r²SCAN run on SnIn9Mg2 (P4/mmm) finished: shear modulus = 8.1 GPa, Young's modulus = 22.8 GPa, Poisson ratio = 0.42, density = 6.62 g/cm³, hydrostatic bulk modulus = 44.9 GPa, universal anisotropy index = 0.40
HSE run on AlInSe3, two-dimensional (2D) nanosheet (remark: doubtful) finished: ionization energy = 6.82 eV